Calculated properties

Compound & Space group & Theory & Remark & Result \\
\hline
α-WB & I41/amd & revTPSS & - & unit cell volume (16 atoms) 163.4 Å³ \\
InSb2Se & P-1 & HSE06 & - & unit cell volume (Z = 2) 279.3 Å³ \\
Hg7Si16O32Cl14 & P-1 & r2SCAN+rVV10 & - & unit cell volume (69 atoms) 1276 Å³; volume per atom 18.50 Å³ \\
TiBe3N3 & P63/mmc & r2SCAN & - & unit cell volume 106.5 Å³; number of atoms in the cell 14 \\
ordered Al0.75In0.25 & I4/mmm & PBEsol & - & unit cell volume (8 atoms) 149.1 Å³ \\
Ni4TaP2 & P42/mnm & r2SCAN & - & unit cell volume 161.0 Å³; number of formula units Z 2 \\
RuFeSc2 & P4/mmm & MS0 & - & unit cell volume 65.27 Å³; number of atoms in the cell 4 \\
γ2-Mn5Al8 & R3m & r2SCAN & - & unit cell volume (hexagonal axes, Z = 6) 1114 Å³ \\
rocksalt TaC & Fm-3m & revPBE+D3 & - & unit cell volume (Z = 4) 87.04 Å³ \\
HgCd2SSeTe & C2 & r2SCAN & - & unit cell volume 716.2 Å³; number of formula units Z 4 \\
Au3Ni & P4/mmm & LDA & - & unit cell volume (4 atoms) 59.91 Å³; volume per atom 14.98 Å³ \\
ordered SnS0.375Se0.125Te0.5 & R-3m & PBEsol & - & unit cell volume (hexagonal axes, 48 atoms) 1317 Å³ \\
ZrHfInLiS6 & C2/c & r2SCAN+rVV10 & - & unit cell volume (80 atoms) 1770 Å³ \\
ZnTe & - & PBE & - & unit cell volume (8 atoms) 236.1 Å³; volume per atom 29.52 Å³ \\
NbZrC2 & P4/mmm & revTPSS & - & unit cell volume (Z = 1) 47.89 Å³ \\
Ni2CaO4 & P21/m & r2SCAN+U & - & unit cell volume (14 atoms) 156.7 Å³; volume per atom 11.19 Å³ \\
CaFrH3 & Pm-3m & r2SCAN & - & unit cell volume (5 atoms) 100.2 Å³ \\
Pb2AuCu3Zr3 & P-62m & SevenNet-l3i5 (machine-learned potential) & - & unit cell volume 172.9 Å³; number of formula units Z 1 \\
NaCl-type SnAs & - & r2SCAN & - & unit cell volume (8 atoms) 189.4 Å³; volume per atom 23.68 Å³ \\
LiHg2TlS4 & I-42m & SevenNet-0+D3(BJ) (machine-learned potential) & - & unit cell volume 391.8 Å³; number of formula units Z 2 \\
La2GeI2 & R-3m & r2SCAN+rVV10 & - & unit cell volume (hexagonal axes) 562.2 Å³; number of formula units Z 3; volume per atom 37.48 Å³ \\
SiSe2 & Ibam & r2SCAN+D3(BJ) & doubtful: it relaxed to a cell whose proportions differ from the given one's by over 8% & unit cell volume 335.6 Å³; number of formula units Z 4 \\
MgTlBr3 & Pnma & HSEsol & - & unit cell volume (Z = 4) 564.2 Å³ \\
Pt & - & PBEsol & - & unit cell volume (4 atoms) 60.14 Å³; volume per atom 15.04 Å³ \\